DFT results

* MgSeO3 (space group Pnma): DFT-r2SCAN mass-specific isochoric heat capacity at 298 K 0.620 J/(g K)
* YPd$_2$Al (space group P6$_3$/mmc, #194), shear strain of +2.25% between the [11$\bar{2}$0] and [1$\bar{1}$00] directions: DFT-HSE06 lowest zone-centre optic mode frequency (negative when imaginary) 72.99 cm⁻¹